| Formula | Symmetry | Case | measured | Method | Remark | Result |
|---|---|---|---|---|---|---|
| RuPd<sub>3</sub>Ge<sub>4</sub> | Pm, no. 6 | +2% (001) biaxial strain | - | TASK | - | mean density of states in a window of roughly ±0.2 eV centred on E<sub>F</sub> 0.356 states/eV per atom |
| non-crystalline Al-Na-P-Si-O (cation ratio Al:Na:P:Si = 54:25:11:10) | - | - | - | r2SCAN+rVV10 | a learned potential made the glass; this method failed its lab check; its conductivities tend to be low | vibrational thermal conductivity at 100 K in the Allen–Feldman model 0.469 W m-1 K-1; vibrational thermal conductivity at 150 K in the Allen–Feldman model 0.661 W m-1 K-1; vibrational thermal conductivity at 200 K in the Allen–Feldman model 0.795 W m-1 K-1; vibrational thermal conductivity at 250 K in the Allen–Feldman model 0.890 W m-1 K-1; vibrational thermal conductivity at 400 K in the Allen–Feldman model 1.05 W m-1 K-1; vibrational thermal conductivity at 500 K in the Allen–Feldman model 1.10 W m-1 K-1 |
| KCuScF6 | C2 | - | - | r2SCAN shifted to the HSE06 gap | - | refractive index extrapolated to infinite wavelength 1.40; ε<sub>∞</sub> 1.95; index of refraction n for 589 nm light 1.40; long-wavelength refractive-index anisotropy 0.041; birefringence Δn at 589 nm 0.043; Abbe's number 94 |
| FeSi-type RuGe | - | - | - | r2SCAN+rVV10 | - | density 10.19 g/cm³; energy above the convex hull of competing phases 3 meV atom⁻¹; atomization energy per atom 5.66 eV atom⁻¹ |
| Cs<sub>2</sub>MnCl<sub>4</sub> (dicesium manganese tetrachloride) | P2<sub>1</sub>/m, no. 11 | - | - | r2SCAN+U+rVV10 shifted to the HSE06 gap | - | absorption threshold for vertical transitions at α = 1 μm⁻¹ 5.70 eV; theoretical absorption edge offset above E<sub>g</sub> 0.35 eV; absorption threshold for vertical transitions at α = 10 μm⁻¹ 6.59 eV; α at 589 nm (direct transitions only) 0.00 per μm; ideal PCE at 0.5 μm absorber thickness (direct transitions only) 0.0 % |
| In<sub>6</sub>TeO<sub>12</sub> | R-3, no. 148 | O<sub>i</sub> | - | r2SCAN with HSE06 band edges | - | (+2/+1) thermodynamic transition level above the valence band edge 0.75 eV; (+2/+1) thermodynamic transition level below the conduction band edge 2.12 eV; (+1/0) thermodynamic transition level above the valence band edge 1.22 eV; donor ionization energy (+1/0) 1.65 eV; (0/−2) thermodynamic transition level above the valence band edge 2.66 eV |
| KTlGeSeS<sub>2</sub> | P-1, no. 2 | - | - | r2SCAN+rVV10 shifted to the HSE06 gap | - | refractive index extrapolated to infinite wavelength 2.38; ε<sub>∞</sub> 5.65; index of refraction n for 589 nm light 2.57; long-wavelength refractive-index anisotropy 0.233; birefringence Δn at 589 nm 0.296; absorption threshold for vertical transitions at α = 1 μm⁻¹ 2.76 eV |
| YbTe | Fm-3m | - | bulk modulus 46 GPa | HSE06 | - | bulk modulus K 38 GPa |
| C14 ScMn<sub>2</sub> | - | - | - | revPBE+D3 | - | μ<sub>spin</sub>(Mn) 1.41 μB |
| RbMnVCl<sub>6</sub> | C2, no. 5 | - | - | r2SCAN+U+rVV10 | - | heat of formation -1.72 eV atom⁻¹ |
| AgAlP<sub>2</sub>S<sub>6</sub> | C2, no. 5 | - | - | r2SCAN+SOC | - | spin splitting of the valence band 0.00 meV; CB spin splitting 0.00 meV |
| Nb<sub>2</sub>WSi<sub>6</sub> | C222, no. 21 | - | - | r2SCAN | - | volume per atom 14.1 A^3/atom |